Computed values

Task: estimate the HSE06+BSE result for cubic Ca$_6$O$_8$Sn [Fm$\bar{3}$m].
Answer: n at 589 nm including e–h interaction 1.872

Q: What does G0W0+BSE give for trigonal AlH$_6$KRu [P312]?
A: The n at 589 nm including e–h interaction is 2.119.

Q: What does HSE06+BSE give for monoclinic CaMgO$_6$Sn$_2$ [C2/m] (superlattice with 2/2 periodicity)?
A: The n at 589 nm including e–h interaction is 2.004.

Q: What does HSE06+BSE give for cubic AlO$_6$Pb$_2$Ta [Fm$\bar{3}$m] (using the Ba$_2$AlTaO$_6$ cell parameters)?
A: The n at 589 nm including e–h interaction is 2.701.

Q: What does HSE06+BSE give for cubic O$_3$RaZr [Pm$\bar{3}$m]?
A: The n at 589 nm including e–h interaction is 2.206.